First-principles data

When defect wurtzite C2HN3 (T = 300 K) is calculated with r2SCAN, the lattice thermal conductivity within one 100 nm grain (b) is 48 W/(m K).
When the (110) surface of Sc2TcAl (Fm-3m) is calculated with r2SCAN, the surface energy is 1.70 J/m2.
When O7Pa2Ra3 (I4/mmm) is calculated with HSE06, the sizes of the largest moments within atomic spheres (Pa) is 0.75 μB.
We ran SevenNet-l3i5 (machine-learned potential) on Al4As2InP3 (Imm2) (-1.2% (001) biaxial strain) and found that its lowest optical phonon at the zone centre (negative if imaginary) is 64.95 cm⁻¹.
When Br6LiPa (C2) is calculated with r2SCAN+rVV10, the calculated least direct gap is 2.12 eV and the calculated band gap with spin-orbit coupling is 1.96 eV.
When C4H7N8NaO3 (001) (P-1) (outermost layer O, subsurface NaH, from the bulk band edges) is calculated with HSE06, the surface electron affinity is 2.66 eV.
We ran HSE06 on Te_Si at the NiSi(010)/Si(001) interface (1.69 × 10¹⁴ atoms per square centimeter) (remark: a nearly equal site gives another shift; this method puts another site lower; a lone dopant may differ; an idealized interface; the same calculation in r2SCAN failed its lab check) and found that its energy relative to the main interface site (in place of Si, in the interior of Si) is 1.16 eV, its energy relative to the main interface site (in place of Si, in the third atomic layer of Si) is 0.42 eV, its energy relative to the main interface site (in place of Si, in the second atomic layer of Si) is -0.06 eV and its energy relative to the main interface site (in place of Si, in the interior of NiSi) is 1.27 eV.
We ran HSE06 with spin–orbit coupling on free holes in HgMgS2 (R3m) and found that its highest power factor over relaxation time (300 K) is 14 ×10¹⁰ W/(m K² s), its highest power factor over relaxation time (600 K) is 30 ×10¹⁰ W/(m K² s) and its highest power factor over relaxation time (900 K) is 45 ×10¹⁰ W/(m K² s).
We ran r2SCAN on C4H16Fe3N4Se4 (C2/c) and found that its mean field temperature is 1450 K, its Curie Weiss temperature is -1400 K, its magnon bandwidth is 188 meV, its fastest magnon speed is 37 km/s and its slowest magnon speed is 7.6 km/s.
When Fe2V5 (C2/m) is calculated with r2SCAN, the electrons per atom (filled shells, V 3d) is 4.0, the band centre from the Fermi level (filled shells, V 3d) is -1.78 eV, the electrons per atom (filled shells, Fe 3d) is 6.8 and the band centre from the Fermi level (filled shells, Fe 3d) is -2.66 eV.
We ran r2SCAN+U on CoLi2O2 (P4_2/nmc) and found that its density is 3.57 g/cm³ and its energy above competing phases is 19 meV/atom.
We ran r2SCAN on CuGaSn (R-3m) and found that its mean Bader charge (Cu) is -0.38 e, its mean Bader charge (Ga) is 0.19 e and its mean Bader charge (Sn) is 0.19 e.
We ran r2SCAN with HSE06 band edges on interstitial Y in SrY2O4 (Cmcm) (remark: further charges may be stable) and found that its unpaired electrons (charge +3) is 0.00 and its unpaired electrons (charge +2) is 1.
When CdMg3O4 (Pmn2_1) is calculated with r2SCAN, the energy above hull is 106 meV/atom, the cohesive energy is 4.63 eV/atom and the density is 4.04 g/cm³.
We ran r2SCAN on Ba2MgIn3Al4 (P-4m2) and found that its permittivity at 633 nm (ε1) is 0.24 and its permittivity at 633 nm (ε2) is 32.
When Ba4BiO12Sn3 (Im-3m) is calculated with r2SCAN, the mean interband ε2 from 800 to 2500 nm is 0.00.